DFT results

crystal	space group	method	result
Ag5VS4F2	#38	r2SCAN	hole effective mass along [100] 0.67 m_0; c-axis hole mass mh,c 1.1 m_0; hole effective mass along [010] 1.3 m_0
K2LiRuF6	I4/mmm	r2SCAN	mh (∥ ab) 12 m_0; c-axis hole mass mh,c 5.7 m_0